Simulation summary

crystal; symmetry; theory; remark; result
CrRu2; C2/m; HSE03; -; theoretical band gap E_g 0.0 eV
La-Hf-Ni compound LaHfNi₂; Amm2; optB86b-vdW; doubtful: it includes the strain energy of another functional's geometry; enthalpy of formation -0.3 eV atom⁻¹